Simulation summary

Formula	Space group	Functional	Result
Ba2LiAg3In2Ge2	Pmm2	r²SCAN	cell volume V (10 atoms) 249.7 Å³
orthorhombic elemental iodine	Cmce, no. 64	r²SCAN	cell volume V 353.4 Å³; number of atoms in the cell 8
In	Pm-3m	GGA-PBEsol	cell volume V 27.62 Å³; number of atoms in the cell 1
HfIrGa	F-43m	LAK	cell volume V 237.9 Å³; number of atoms in the cell 12
Cu$_3$Al	Immm, no. 71	PET-OMat-S (machine-learned potential)	cell volume V 99.09 Å³; number of atoms in the cell 8
In$_2$WO$_6$	Pnnm, no. 58	r²SCAN	cell volume V (18 atoms) 240.1 Å³
TiWRh$_4$	F$\bar{4}$3m, no. 216	PET-OMat-S (machine-learned potential)	cell volume V (24 atoms) 365.7 Å³
BaWN$_3$	C2/m, no. 12	GGA-PBEsol	cell volume V 331.3 Å³; number of formula units Z 4
Fr2NbSeCl5	I4mm	GGA-PBEsol	cell volume V (18 atoms) 573.0 Å³
Al$_2$SiO$_5$	Cmcm, no. 63	MACE-MPA-0 (machine-learned potential)	cell volume V 303.5 Å³; number of formula units Z 4
tin(II) selenide	Pm$\bar{3}$m, no. 221	GGA-PBE	cell volume V 49.49 Å³; number of atoms in the cell 2
Cs$_2$MnAs$_2$O$_7$	Cc, no. 9	PBE+U	cell volume V (Z = 4) 1091 Å³
tricobalt boride	Pnma, no. 62	GGA-PBEsol	cell volume V (Z = 4) 144.3 Å³; volume per atom 9.016 Å³
aluminium diboride	P6/mmm, no. 191	GGA-PBEsol	cell volume V 25.40 Å³; number of atoms in the cell 3; volume per atom 8.467 Å³
cubic barium plumbate	-	PET-OMat-S (machine-learned potential)	cell volume V (Z = 1) 82.42 Å³; volume per atom 16.48 Å³
Ti$_2$CAs	P6$_3$/mmc, no. 194	DFT-LDA	cell volume V 101.2 Å³; number of formula units Z 2
LaZn3Al	Cmme	r²SCAN	cell volume V 392.0 Å³; number of formula units Z 4
sodium hexafluorophosphate	F$\bar{4}$3m, no. 216	PBE0	cell volume V (Z = 4) 439.7 Å³
InGa$_2$P$_2$As	Imm2, no. 44	PET-OMAD-S (machine-learned potential)	cell volume V (Z = 2) 270.8 Å³
HgZnSSe	R3m	GGA-PBEsol	cell volume V (hexagonal axes) 285.7 Å³; number of atoms in the cell 12
perovskite strontium ferrate(IV)	-	SevenNet-0 (machine-learned potential)	cell volume V 59.97 Å³; number of formula units Z 1
GeSb2S4	R-3m	optB88-vdW	cell volume V (hexagonal axes, Z = 3) 491.3 Å³
CaCu$_2$O$_3$	Pmmn, no. 59	r2SCAN+U+rVV10	cell volume V (12 atoms) 140.5 Å³
Ba$_2$PdPt$_2$B$_2$	C2/m, no. 12	r²SCAN	cell volume V 261.4 Å³; number of formula units Z 2; volume per atom 18.67 Å³